First-principles data

| formula | space group | case | method | remark | result | experiment |
|---|---|---|---|---|---|---|
| triclinic ordered In0.5Ga1.5S2Te | P1 | - | r2SCAN | - | ε_∞ (isotropic average) 6.335; isotropically averaged refractive index n(λ → ∞) 2.517 | - |
| monoclinic ordered Cs0.5Rb0.5TlHgS2 | P2 | - | r2SCAN | - | ε_∞ (isotropic average) 4.593; isotropically averaged refractive index n(λ → ∞) 2.143 | - |
| anti-CdCl2-type Cs2O | R-3m | -1.5% biaxial strain in the (0001) plane | LDA | - | ε_∞ (isotropic average) 4.830; isotropically averaged refractive index n(λ → ∞) 2.198; lowest zone-centre optic mode frequency (negative when imaginary) 54.81 cm-1 | - |
| tetragonal BiLaO2Te | I4mm | - | PBEsol | doubtful | ε_∞ (isotropic average) 10.82; directionally averaged lattice thermal conductivity κ_L at 300 K 3.420 W/(m K); in-plane (⊥ c) lattice thermal conductivity at 300 K 4.357 W/(m K); κ_L along the c axis at 300 K 1.546 W/(m K); average κ_L at 300 K (isotopically pure) 3.450 W/(m K); isotropically averaged refractive index n(λ → ∞) 3.289 | - |
| orthorhombic ordered Mg0.2Cd0.4Zn0.4O | Imm2 | - | r2SCAN | doubtful | ε_∞ (isotropic average) 4.828; isotropically averaged refractive index n(λ → ∞) 2.197 | - |
| tetragonal SnAl2Se | I-42d | - | LDA | doubtful | ε_∞ (isotropic average) 13.94; isotropically averaged refractive index n(λ → ∞) 3.734 | - |
| monoclinic CdPb2S2Se | Cm | (001) biaxial strain, ε = +3% | PBEsol | doubtful | ε_∞ (isotropic average) 13.71; isotropically averaged refractive index n(λ → ∞) 3.702 | - |
| wurtzite carborundum | - | +6.75% [11-20]/[1-100] shear strain | PBEsol+D3(BJ) | - | ε_∞ (isotropic average) 7.188; isotropically averaged refractive index n(λ → ∞) 2.681 | unstrained SiC (2H, P63mc): electronic permittivity = 6.84 (along c), refractive index = 2.6686 (at 500 nm) |
| monoclinic ScHg2AgSe3S | Cm | - | PBEsol | doubtful | ε_∞ (isotropic average) 9.261; isotropically averaged refractive index n(λ → ∞) 3.043 | - |
| wurtzite-derived Zn2PN3 | - | - | r2SCAN | - | ε_∞ (isotropic average) 5.020; isotropically averaged refractive index n(λ → ∞) 2.241 | - |
| tetragonal CdCsCl2Br | P4/mmm | - | GAM | - | ε_∞ (isotropic average) 3.372; isotropically averaged refractive index n(λ → ∞) 1.836; double refraction (n_e − n_o) 0.067 | - |
| monoclinic InCdMgKSe2S2 | C2 | - | r2SCAN+D3(BJ) | - | ε_∞ (isotropic average) 4.858; isotropically averaged refractive index n(λ → ∞) 2.204 | - |
| double perovskite TaScBa2O6 | - | - | LDA | - | ε_∞ (isotropic average) 5.045; isotropically averaged refractive index n(λ → ∞) 2.246; double refraction (n_e − n_o) 0.000 | - |
| monoclinic ordered Rb0.5K0.5TlS | Pm | - | r2SCAN | - | ε_∞ (isotropic average) 5.078; isotropically averaged refractive index n(λ → ∞) 2.253 | - |
| monoclinic CuSr2AsO | P21/m | - | PBEsol | doubtful | ε_∞ (isotropic average) 8.898; isotropically averaged refractive index n(λ → ∞) 2.983 | - |
| orthorhombic ordered Ga0.25Al0.75Sb | Pmm2 | - | PBEsol | doubtful | ε_∞ (isotropic average) 13.20; isotropically averaged refractive index n(λ → ∞) 3.634 | - |
| orthorhombic TaScN2O | Pmc21 | in the unit cell of YTaN2O | r2SCAN+D3(BJ)-ATM | - | ε_∞ (isotropic average) 7.879; isotropically averaged refractive index n(λ → ∞) 2.807 | - |
| rock-salt silver(I) bromide | Fm-3m | - | LDA | - | ε_∞ (isotropic average) 6.930; isotropically averaged refractive index n(λ → ∞) 2.632; double refraction (n_e − n_o) 0.000 | electronic permittivity = 4.68 (used in low-temperature polaron analysis), refractive index = 2.2 (at 10000 nm) |
| Sr2LuNbO6 | C2/m | - | HLE16 | - | ε_∞ (isotropic average) 4.082; isotropically averaged refractive index n(λ → ∞) 2.021 | - |
| BaSrCdAs2 | Cmc21 | - | r2SCAN+D3(BJ)-ATM | doubtful | ε_∞ (isotropic average) 9.149; isotropically averaged refractive index n(λ → ∞) 3.025 | - |
| thortveitite-type scandium digermanate | - | under biaxial strain of +3% in the (100) plane, other dimensions fixed | r2SCAN+D3(BJ)-ATM | - | ε_∞ (isotropic average) 3.604; isotropically averaged refractive index n(λ → ∞) 1.898 | unstrained Sc2Ge2O7 (C2/m): refractive index = 1.847 |
| monoclinic ZnPb3STe2Se | Pm | +2.4% strain along [001], no Poisson relaxation | PBEsol | doubtful | ε_∞ (isotropic average) 15.61; isotropically averaged refractive index n(λ → ∞) 3.951 | - |
| trigonal Mg6SrBa2N6 | P-31m | - | PBEsol | - | ε_∞ (isotropic average) 6.824; directionally averaged lattice thermal conductivity κ_L at 300 K 4.026 W/(m K); in-plane (⊥ c) lattice thermal conductivity at 300 K 4.690 W/(m K); κ_L along the c axis at 300 K 2.697 W/(m K); average κ_L at 300 K (isotopically pure) 4.065 W/(m K); isotropically averaged refractive index n(λ → ∞) 2.612 | - |
| rhombohedral KIBr2 | R-3m | - | PBEsol | - | ε_∞ (isotropic average) 4.047; isotropically averaged refractive index n(λ → ∞) 2.012; double refraction (n_e − n_o) 0.676 | - |